First-principles data

Ca2MnPd9 (P4/mmm) by r2SCAN => magnetic moment on the manganese atom 4.19 μB
Li2AcUF8 (I-4) by r²SCAN+U => magnetic moment on the uranium atom 2.53 μB
Ca3PaPu2N6 (C2/m) by r2SCAN => magnetic moment on the protactinium atom 0.10 μB, magnetic moment on the plutonium atom 4.00 μB
Rb3U3SnSe8 (R-3m) by r²SCAN+rVV10 => magnetic moment on the uranium atom 2.25 μB
Pu7SbBr12 (R-3) by r²SCAN+U => magnetic moment on the antimony atom -0.13 μB
Ni2Ir (Cmcm) by r2SCAN => magnetic moment on the iridium atom 0.42 μB
Tl2CdNpCl8 (P2/m) by r²SCAN+rVV10 => magnetic moment on the neptunium atom 2.86 μB
LaFeSiN (P4/nmm) by r2SCAN => magnetic moment on the iron atom 2.17 μB, magnetic moment on the silicon atom -0.04 μB
SrCa2SnN (P4/mmm) by r²SCAN+rVV10 => magnetic moment on the tin atom 0.09 μB
CsLiMoBr6 (C2) by r²SCAN+U+rVV10 => magnetic moment on the molybdenum atom 1.62 μB
EuCu3Mn4O12 (Im-3) by r²SCAN+U => magnetic moment on the europium atom -6.14 μB, magnetic moment on the copper atom -0.64 μB, magnetic moment on the manganese atom 2.84 μB, magnetic moment on the oxygen atom -0.09 μB
Sr6Ca2La (P-1) by r2SCAN => magnetic moment on the lanthanum atom 0.29 μB
Mn6CoRu5 (Immm) by r2SCAN => magnetic moment on the cobalt atom 1.46 μB
Fr4VS4 (P42/nmc) by r²SCAN+rVV10 => magnetic moment on the vanadium atom 0.88 μB
Fe13Si2 (P-1) by r2SCAN => magnetic moment on the silicon atom -0.13 μB
Co22B6Sb (Fm-3m) by r2SCAN => magnetic moment on the boron atom -0.10 μB